formula; symmetry; system; theory; result
HfAg₂Zn₉; No. 166; -; r2SCAN; "λ at the reflectance dip 520 nm; reflectance R(λ_dip) 56 %"
ScZr₃Nb; No. 2; -; r2SCAN; "orbital-resolved DOS at E_F for Sc 3d (eV⁻¹ per Sc atom) 0.74; orbital-resolved DOS at E_F for Zr 4d (eV⁻¹ per Zr atom) 0.83; orbital-resolved DOS at E_F for Nb 4d (eV⁻¹ per Nb atom) 0.86"
RhZn₂Al; No. 119; -; PBEsol; lowest optical-branch frequency at the BZ center (negative for an imaginary mode) 119.4 cm-1
Hg₂ZnTe₃; No. 9; Te(Zn) center; r²SCAN+rVV10 with HSE06 band edges; "zero-phonon energy for hole capture at a centre of charge 0 0.36 eV; relaxation energy for hole capture in charge state 0 0.19 eV; mean energy of the phonons coupled to hole capture by a centre of charge 0 10 meV; Huang–Rhys factor (lower bound) for hole capture in the 0 charge state 18.9; crossing-point barrier for nonradiative multiphonon hole capture by the center in charge state 0 0.04 eV"